- Li2Sc2PdPtAl2 in P-4m2: r²SCAN mean Bader basin volume (Li) 3.4 Å³, mean Bader basin volume (Sc) 11.3 Å³, mean Bader basin volume (Pd) 31.5 Å³, mean Bader basin volume (Pt) 36.2 Å³, mean Bader basin volume (Al) 14.9 Å³
- Mg2SiO4 in Fd-3m: r²SCAN strongest Raman line 833 cm-1, strongest Raman line percent of area 54, strongest Raman line efficiency 17 ×10⁻⁹ per cm per sr, total Raman efficiency 32 ×10⁻⁹ per cm per sr, mean electronic permittivity 2.90
- strontium calcium telluride SrCa3Te4 in Cmmm, #65, point defect H_i: HSE06 transition level above valence band (+1/-1) 1.07 eV, transition level below conduction band (+1/-1) 1.25 eV
- Cd3Te2Se in Cc, #9, point defect N_Te, 4a position with (x, y, z) = (0.38, 0.25, 0.64): r2SCAN+rVV10 with HSE06 band edges transition level above valence band (0/-1) 0.05 eV, transition level below conduction band (0/-1) 1.42 eV
- Al2BP2As in P3m1, #156: r²SCAN energy of formation -0.4 eV per atom
- wolframite-type magnesium molybdate in P2/c, #13, point defect N_O, at (x, y, z) = (0.24, 0.12, 0.6), Wyckoff 4g: r2SCAN with HSE06 band edges (remark: further charges may be stable) zero phonon line (electron capture at charge 0) 2.24 eV, relaxation energy (electron capture at charge 0) 1.06 eV, mean phonon energy (electron capture at charge 0) 77 meV, lower bound on the Huang Rhys factor (electron capture at charge 0) 13.8, classical barrier to nonradiative capture (electron capture at charge 0) 0.32 eV, emission peak if radiative (electron capture at charge 0) 1.17 eV
- C12H16GaNO5W in P-1, #2: r2SCAN+rVV10 energy above hull 319 meV/atom, cohesive energy 4.75 eV/atom, density 2.26 g/cm³, formation energy with spin-orbit coupling -0.292 eV/atom
- cubic InP(110)/cubic SrF2(110) interface: r2SCAN+rVV10 with HSE06 band edges valence offset (film less substrate) 5.04 eV, conduction offset (film less substrate) -2.65 eV [experimental value: the interface of SrF2 with InP: valence band offset 6.4 eV (in size, (001) face, photoemission), conduction band offset 3.46 eV (in size, (001) face, photoemission)]
- Mg2SeS in R-3m, #166, evaluated at temperature T = 600 K: r²SCAN frequency below which heat is carried (50%) 85 cm-1, frequency below which heat is carried (90%) 222 cm-1
- HfTiO4 in I41/a, Ti on Hf's site: r2SCAN with HSE06 band edges emission width at 300 K (hole capture at charge -1) 0.55 eV
- magnesium tin oxide Mg6SnO8 in Fm-3m, #225, point defect Al_Mg, at the chemical potential limit most favorable to the defect: r2SCAN with HSE06 band edges (remark: further charges may be stable; The perfect crystal gains by a distortion that a defect or a carrier set off in another calculation, so it is probably unstable at 0 K, and these numbers are for the undistorted form) formation energy with Fermi level at valence band top (charge +1) -2.25 eV
- Na4CdAs2 in R-3m, +2.4% biaxial strain in the (0001) plane, other dimensions held: HSE06 calculated band gap 1.0 eV
- Ca2Bi2O2Se3 in C2/m: r²SCAN hole mass (at 14° from the normal to the bc plane) 0.19 m_e, hole mass (along b) 0.46 m_e, hole mass (at 14° from c) 1.3 m_e
- calcium nickel boride CaNi2B in P6222, #180: r²SCAN volume 13 Å³ per atom
- Rb2Be3Se4 in Ibam: r²SCAN calculated least direct gap 3.51 eV
- Cs2IrO2F4 in C2/m: r²SCAN mean Bader charge (Cs) 0.93 e, mean Bader charge (Ir) 2.41 e, mean Bader charge (O) -0.80 e, mean Bader charge (F) -0.67 e